DFT results

Crystal, Space group, Case, Functional, Remark, Result
Mg₄ZrN₄, P-1, "Al dopant on a Mg site, 2i, frac. coords. 0.26 0.74 0.5, growth conditions minimizing the defect's E_form", r2SCAN with HSE06 band edges, -, E_form (E_F at midgap) -0.37 eV
ZrCuSn₂, P4/nmm, -, r²SCAN, without LO-TO splitting, maximum zone-center phonon frequency (no LO-TO splitting) 203 1/cm
YCuSe2, C2/m, "(001) surface, ending in Se over Y", r²SCAN, -, "surface relaxation Δz of the outer Se atoms (relative to the slab center, outward positive) 0.01 angstrom"
Mn₂TeSe₂, Immm, -, r²SCAN, -, color coordinate L* 71; color coordinate a* -8; colour coordinate b* 7; CIELAB chroma C* 10